Simulation summary

Crystal & System & Theory & Remark & Energetically favoured charge state throughout the gap [e] \\
\hline
zinc monoxide (ZnO) & Ag$_\text{Zn}$-Zn$_\text{i}$ complex & HSE06 & shallow levels aren't counted & 1 \\